Computed values

LiLa2AuO2Te2 (space group P-4m2, no. 115) was studied in PBEsol, where its unit-cell volume (Z = 1) equals 167.0 Å³.
In2Al2PAs3 (space group Pmm2, no. 25) was studied in PBEsol, where its unit cell volume (8 atoms) equals 197.5 Å³.